Computed values

r²SCAN+rVV10 gives Tl2SeBr2Cl4 [I4/mmm] an electron density of states mass of 1.3 m_e, an effective density of conduction states at 300 K of 3.5e+19 per cm³, a distance to the next conduction band of 1.15 eV, a hole mass of 2.2 m_e, a hole density of states mass of 3.1 m_e and an effective density of valence states at 300 K of 1.4e+20 per cm³.
r²SCAN+rVV10 gives Fr2AgCmBr6 [Fm-3m] an electron density of states mass of 21 m_e, an effective density of conduction states at 300 K of 2.4e+21 per cm³, a distance to the next conduction band of its spin of 0.11 eV, a hole mass of 0.65 m_e, a hole density of states mass of 2.0 m_e and an effective density of valence states at 300 K of 7.3e+19 per cm³.
r²SCAN+U+rVV10 predicts that LiIn2VCl5 [Cmc2_1] has an electron density of states mass of 1.6 m_e, an effective density of conduction states at 300 K of 5.1e+19 per cm³, a distance to the next conduction band of its spin of 0.24 eV, a distance to the conduction bottom of the other spin of 0.00 eV, a hole mass of 2.5 m_e and a hole density of states mass of 1.7 m_e.
r²SCAN gives L-Mg2NF an electron density of states mass of 0.31 m_e, an effective density of conduction states at 300 K of 4.4e+18 per cm³, a distance to the next conduction band of 4.32 eV, a hole mass of 1.8 m_e, a hole density of states mass of 5.9 m_e and an effective density of valence states at 300 K of 3.6e+20 per cm³.
r²SCAN predicts that InHfF6 [Fm-3m] has an electron density of states mass of 3.4 m_e, an effective density of conduction states at 300 K of 1.6e+20 per cm³, a distance to the next conduction band of its spin of 2.74 eV, a hole mass of 7.8 m_e, a hole density of states mass of 16 m_e and an effective density of valence states at 300 K of 1.6e+21 per cm³.
r²SCAN+rVV10 gives RbBi [P2_1/c] an electron density of states mass of 1.1 m_e, an effective density of conduction states at 300 K of 2.9e+19 per cm³, a distance to the next conduction band of 0.02 eV, a hole mass of 1.6 m_e, a hole density of states mass of 2.6 m_e and an effective density of valence states at 300 K of 1e+20 per cm³.
r²SCAN predicts that SrAgZn2F8 [I-4] has an electron density of states mass of 6.5 m_e, an effective density of conduction states at 300 K of 4.1e+20 per cm³, a distance to the next conduction band of its spin of 4.00 eV, a distance to the conduction bottom of the other spin of 4.01 eV, a hole mass of 9.3 m_e and a hole density of states mass of 9.9 m_e.
r²SCAN+rVV10 gives C10H20O6 [P21] an electron density of states mass of 2.3 m_e, an effective density of conduction states at 300 K of 8.8e+19 per cm³, a distance to the next conduction band of 0.40 eV, a hole mass of 5.4 m_e, a hole density of states mass of 11 m_e and an effective density of valence states at 300 K of 9.1e+20 per cm³.
r²SCAN+rVV10 gives CaY2Se4 [Cmcm] an electron density of states mass of 0.74 m_e, an effective density of conduction states at 300 K of 1.6e+19 per cm³, a distance to the next conduction band of 0.03 eV, a hole mass of 0.70 m_e, a hole density of states mass of 1.0 m_e and an effective density of valence states at 300 K of 2.6e+19 per cm³.
r²SCAN+rVV10 predicts that C13H18N2O5 [P2_1] has an electron density of states mass of 9.1 m_e, an effective density of conduction states at 300 K of 6.9e+20 per cm³, a distance to the next conduction band of 0.00 eV, a hole density of states mass of 20 m_e, an effective density of valence states at 300 K of 2.3e+21 per cm³ and a distance to the next valence band of 0.00 eV.
r²SCAN predicts that K3PdSc2O6 [C2/m] has an electron density of states mass of 15 m_e, an effective density of conduction states at 300 K of 1.4e+21 per cm³, a distance to the next conduction band of its spin of 0.00 eV, a hole mass of 24 m_e, a hole density of states mass of 13 m_e and an effective density of valence states at 300 K of 1.2e+21 per cm³.
r²SCAN+rVV10 predicts that ordered UOI0.5Br0.5 [P4mm] has an electron density of states mass of 2.7 m_e, an effective density of conduction states at 300 K of 1.1e+20 per cm³, a distance to the next conduction band of its spin of 0.01 eV, a hole mass of 12 m_e, a hole density of states mass of 11 m_e and an effective density of valence states at 300 K of 9.7e+20 per cm³.
r²SCAN gives BaGeReO6 [P312] an electron density of states mass of 7.4 m_e, an effective density of conduction states at 300 K of 5.1e+20 per cm³, a distance to the next conduction band of its spin of 0.09 eV, a hole mass of 3.2 m_e, a hole density of states mass of 3.6 m_e and an effective density of valence states at 300 K of 1.7e+20 per cm³.
r²SCAN predicts that LiSrB3S6 [Cc] has an electron density of states mass of 7.4 m_e, an effective density of conduction states at 300 K of 5.1e+20 per cm³, a distance to the next conduction band of 0.01 eV, a hole mass of 2.6 m_e, a hole density of states mass of 4.2 m_e and an effective density of valence states at 300 K of 2.2e+20 per cm³.
r²SCAN gives MgSnGeO5 [C2/c] an electron density of states mass of 0.32 m_e, an effective density of conduction states at 300 K of 4.5e+18 per cm³, a distance to the next conduction band of 3.28 eV, a hole mass of 3.0 m_e, a hole density of states mass of 3.4 m_e and an effective density of valence states at 300 K of 1.6e+20 per cm³.
r²SCAN predicts that Ge(SeO3)2 [P2_1/c] has an electron density of states mass of 1.1 m_e, an effective density of conduction states at 300 K of 2.8e+19 per cm³, a distance to the next conduction band of 0.38 eV, a hole mass of 6.0 m_e, a hole density of states mass of 9.2 m_e and an effective density of valence states at 300 K of 7e+20 per cm³.
r²SCAN+U gives CuMn(SeO4)2 [C2/m] an electron density of states mass of 2.7 m_e, an effective density of conduction states at 300 K of 1.1e+20 per cm³, a distance to the next conduction band of its spin of 2.00 eV, a hole mass of 7.3 m_e, a hole density of states mass of 7.0 m_e and an effective density of valence states at 300 K of 4.6e+20 per cm³.
r²SCAN+rVV10 gives C5H3N3OS [C2/c] an electron density of states mass of 1.8 m_e, an effective density of conduction states at 300 K of 6.2e+19 per cm³, a distance to the next conduction band of 0.00 eV, a hole mass of 2.0 m_e, a hole density of states mass of 2.4 m_e and an effective density of valence states at 300 K of 9.4e+19 per cm³.
r²SCAN+U predicts that RbSrUO4 [I4mm] has an electron density of states mass of 6.8 m_e, an effective density of conduction states at 300 K of 4.4e+20 per cm³, a distance to the next conduction band of its spin of 0.00 eV, a hole density of states mass of 31 m_e, an effective density of valence states at 300 K of 4.4e+21 per cm³ and a distance to the next valence band of its spin of 1.26 eV.
r²SCAN+rVV10 predicts that C6H4N2O7U [C2] has an electron density of states mass of 23 m_e, an effective density of conduction states at 300 K of 2.9e+21 per cm³, a distance to the next conduction band of 0.00 eV, a hole mass of 15 m_e, a hole density of states mass of 15 m_e and an effective density of valence states at 300 K of 1.5e+21 per cm³.
r²SCAN+rVV10 predicts that C16H20N10O8Zn [P-1] has an electron density of states mass of 15 m_e, an effective density of conduction states at 300 K of 1.4e+21 per cm³, a distance to the next conduction band of 0.24 eV, a hole mass of 5.7 m_e, a hole density of states mass of 9.8 m_e and an effective density of valence states at 300 K of 7.8e+20 per cm³.
r²SCAN+rVV10 predicts that LaAgSnSe3 [P2_1/m] has an electron density of states mass of 1.0 m_e, an effective density of conduction states at 300 K of 2.6e+19 per cm³, a distance to the next conduction band of 0.02 eV, a hole mass of 0.47 m_e, a hole density of states mass of 0.74 m_e and an effective density of valence states at 300 K of 1.6e+19 per cm³.
r²SCAN+rVV10 predicts that ordered CsBr0.4Cl0.6 [C2/m] has an electron density of states mass of 0.42 m_e, an effective density of conduction states at 300 K of 6.9e+18 per cm³, a distance to the next conduction band of 0.92 eV, a hole mass of 9.6 m_e, a hole density of states mass of 12 m_e and an effective density of valence states at 300 K of 1.1e+21 per cm³.
r²SCAN predicts that EuY(BO3)2 [R-3] has an electron density of states mass of 9.3 m_e, an effective density of conduction states at 300 K of 7.2e+20 per cm³, a distance to the next conduction band of its spin of 4.80 eV, a distance to the conduction bottom of the other spin of 3.89 eV, a hole mass of 2.1 m_e and a hole density of states mass of 1.5 m_e.